YPd2Au3 [Imm2] was studied in DFT-r2SCAN, where its states at the Fermi level equals 0.21 per eV per atom. Within rVV10, HfVSe2S2 [P-3m1] (2 + 2 superlattice) is found to have a volume of 21.6 Å³/atom. LaYSc [P4/nmm] was studied in DFT-r2SCAN, where its resistivity times mean free path along worst axis equals 115 ×10⁻¹⁶ Ω m². BiNiO3 [R3] was studied in r2SCAN+U, where its sizes of spin moments (with spin-orbit coupling, Ni) equals 1.67 μB. Within DFT-r2SCAN, La2CrSi2 [C2/m] is found to have a volume of 23.6 Å³/atom. K3ReH6 [Fm-3m] was studied in DFT-HSE06, where its calculated band gap equals 1.52 eV. FrKSnO3 [C2/c] was studied in DFT-r2SCAN, where its hole mass (at 2° from c) equals 0.74 m_e, its hole mass (at 2° from the normal to the bc plane) equals 26 m_e and its hole mass (along b) equals 29 m_e. Within DFT-r2SCAN, Ta2NbMo5 [I4/mmm] is found to have a states at Fermi level with spin-orbit coupling of 0.51 per eV per atom. Within DFT-r2SCAN, La2NiPd3Ge4 [P-4m2] is found to have a bulk modulus of 117 GPa. Within r2SCAN with HSE06 band edges, a Mg-on-In substitution in AgBi2InS5 [Cmc2_1] (in the growth limit that most favours this defect) (remark: further charges may be stable) is found to have a formation energy with Fermi level at valence band top (charge +1) of 0.64 eV and a formation energy with Fermi level at valence band top (charge -1) of 0.80 eV. Within DFT-r2SCAN, ScZrRuPd [F-43m] is found to have an absorption of a small sphere in water (400 to 700 nm) of 17 μm²/μm³ and an absorption of a small sphere in water (700 to 1350 nm) of 5.5 μm²/μm³. Within DFT-r2SCAN, Hf2Ir5Sn [Pbam] is found to have a states at the Fermi level per eV per atom of its element (Hf 5d) of 0.12, a states at the Fermi level per eV per atom of its element (Ir 5d) of 0.42, a states at the Fermi level per eV per atom of its element (Sn 5s) of 0.014 and a states at the Fermi level per eV per atom of its element (Sn 5p) of 0.098. Within PET-OMAD-S (machine-learned potential), Cd3Zn2Al [Cmmm] is found to have a lowest optical phonon at the zone centre (negative if imaginary) of -28.24 cm⁻¹. MoO3 [P6_3/m] was studied in DFT-r2SCAN, where its mean Bader basin volume (Mo) equals 9.5 Å³ and its mean Bader basin volume (O) equals 15.4 Å³. TeSe3O [P1] (under biaxial strain of +1% in the (010) plane) was studied in r2SCAN50, where its volume equals 28.5 Å³/atom. ErAlGe [Cmcm] was studied in DFT-r2SCAN, where its absorption of a small sphere in water (400 to 700 nm) equals 11 μm²/μm³ and its absorption of a small sphere in water (700 to 1350 nm) equals 4.4 μm²/μm³.